Compound  Space group  Case  Functional  Result  experimental value
monoclinic Ba3Ga2TiO8  Pc  -  DFT-r2SCAN  ρ 5.88 g/cc; energy relative to competing phases 69 meV atom⁻¹; atomization energy per atom 5.61 eV per atom  -
rhombohedral Sr3WO6  R-3  -  DFT-r2SCAN  ρ 6.04 g/cc; energy relative to competing phases 26 meV atom⁻¹; atomization energy per atom 6.01 eV per atom  -
tetragonal CoVO4  I-4  -  r²SCAN+U  ρ 2.45 g/cc; energy relative to competing phases 116 meV atom⁻¹  -
TlMn2CrO6  P-1  -  r²SCAN+rVV10  ρ 5.94 g/cc; energy relative to competing phases 69 meV atom⁻¹; atomization energy per atom 4.95 eV per atom  -
SrIrP  P-6m2  -  r²SCAN+rVV10  ρ 8.04 g/cc; energy relative to competing phases 154 meV atom⁻¹; atomization energy per atom 5.32 eV per atom; N(EF) 0.69 per eV per atom  -
monoclinic (C2H8N)2(Br2)Br2  C2/m  -  r²SCAN+D4  ρ 2.09 g/cc; energy relative to competing phases 85 meV atom⁻¹  -
HfNb3C4  Pm-3m  -  DFT-PBEsol  ρ 9.306 g/cc; average nearest-neighbor distance 2.242 Å; unit cell dimension a 4.484 Å; average bond length from Hf to its 6 closest atoms 2.242 Å; average bond length from Nb to its 6 closest atoms 2.242 Å  -
fluorite-type CuAl2  Fm-3m  -  r²SCAN+rVV10  ρ 4.16 g/cc; energy relative to competing phases -43 meV atom⁻¹; atomization energy per atom 4.07 eV per atom; N(EF) 0.27 per eV per atom  CuAl2 (θ, I4/mcm): density 4.36 g/cm³
monoclinic Li2HfO3  C2/m  -  r²SCAN+rVV10  ρ 6.65 g/cc; energy relative to competing phases 35 meV atom⁻¹; atomization energy per atom 6.09 eV per atom  Li2HfO3 (Cc): density 6.54 g/cm³ (directly measured, not X-ray density)
tetragonal Li2MoF6  P4_2/mnm  -  DFT-PBE  ρ 3.53 g/cc; energy relative to competing phases -12 meV atom⁻¹; atomization energy per atom 4.52 eV per atom; N(EF) 0.53 per eV per atom  -
cubic Li3Si  Pm-3m  -  DFT-PBEsol  ρ 1.357 g/cc; average nearest-neighbor distance 2.766 Å; unit cell dimension a 3.911 Å; average nearest-neighbor distance at the 12-coordinate Li site 2.766 Å  -
monoclinic Na3PO2S2  Cm  -  r²SCAN+rVV10  ρ 2.23 g/cc; atomization energy per atom 4.07 eV per atom  -
monoclinic InSiHSe4  P2  -  DFT-PBEsol  ρ 4.51 g/cc  -
orthorhombic BiTaO3S  Cmcm  -  DFT-r2SCAN  ρ 7.14 g/cc; energy relative to competing phases 100 meV atom⁻¹; atomization energy per atom 5.62 eV per atom  -
hexagonal Ba3Ir(CN)3  P6_3/m  -  DFT-r2SCAN  ρ 5.26 g/cc; atomization energy per atom 5.83 eV per atom  -
hexagonal LiZnSi  P-6m2  -  DFT-r2SCAN  ρ 3.66 g/cc; energy relative to competing phases 100 meV atom⁻¹; atomization energy per atom 2.69 eV per atom; N(EF) 0.20 per eV per atom  -
takedaite (Ca3(BO3)2)  -  -  DFT-r2SCAN  ρ 3.12 g/cc; energy relative to competing phases -52 meV atom⁻¹; atomization energy per atom 6.39 eV per atom  density 3.1 g/cm³ (takedaite, measured specific gravity)
hexagonal TbPo  P-6m2  -  DFT-r2SCAN  ρ 9.58 g/cc; N(EF) 0.305 per eV per atom  -
orthorhombic CsCaAcTe3  Cmcm  -  DFT-r2SCAN  ρ 4.67 g/cc; energy relative to competing phases 152 meV atom⁻¹; atomization energy per atom 3.87 eV per atom  -
tetragonal FrUTaO6  P4_1  -  DFT-r2SCAN  ρ 7.70 g/cc; energy relative to competing phases -35 meV atom⁻¹  -
cubic Tl3TaS4  I-43m  -  rev-vdW-DF2  ρ 6.72 g/cc; energy relative to competing phases -36 meV atom⁻¹  -
hexagonal Ca2SBr2  P6_3/mmc  -  r²SCAN+rVV10  ρ 3.21 g/cc; energy relative to competing phases 54 meV atom⁻¹; atomization energy per atom 4.41 eV per atom  -
cubic Ni3CuAl4  Im-3m  -  DFT-PBE  ρ 5.84 g/cc; energy relative to competing phases 13 meV atom⁻¹; atomization energy per atom 4.49 eV per atom; N(EF) 0.33 per eV per atom  -
tetragonal CsHg2AlS4  I-42d  -  DFT-PBE  ρ 4.23 g/cc; energy relative to competing phases -15 meV atom⁻¹; atomization energy per atom 2.86 eV per atom  -
La4O4Se3  Amm2  no spin  r²SCAN+rVV10  ρ 6.19 g/cc; atomization energy per atom 6.47 eV per atom  La4O4Se3 (Amm2): density 6.18 g/cm³ (X-ray density)
ScHf3Ni2  Fmm2  -  DFT-PBE  ρ 10.63 g/cc; energy relative to competing phases 48 meV atom⁻¹; atomization energy per atom 5.78 eV per atom; N(EF) 1.11 per eV per atom  -
3R-MoTe2  -  -  r²SCAN+D4  ρ 7.47 g/cc; energy relative to competing phases -77 meV atom⁻¹  MoTe2 (P63/mmc): density 7.7 g/cm³
hexagonal TiBeSi  P6_3/mmc  -  DFT-r2SCAN  ρ 3.74 g/cc; atomization energy per atom 4.94 eV per atom; N(EF) 0.24 per eV per atom  -
La2UO6  C2/m  -  DFT-r2SCAN  ρ 7.92 g/cc; atomization energy per atom 7.05 eV per atom  -
Na3Fe2O6  C2  -  DFT-r2SCAN  ρ 3.72 g/cc; energy relative to competing phases 38 meV atom⁻¹; atomization energy per atom 4.26 eV per atom  -
trigonal ZrSeS  P3m1  -  r²SCAN+rVV10  ρ 4.62 g/cc; energy relative to competing phases 0 meV atom⁻¹; atomization energy per atom 5.60 eV per atom  -
triclinic Ti4Se5  P-1  non-spin-polarized  DFT-r2SCAN  ρ 5.65 g/cc; atomization energy per atom 4.69 eV per atom; N(EF) 0.658 per eV per atom  -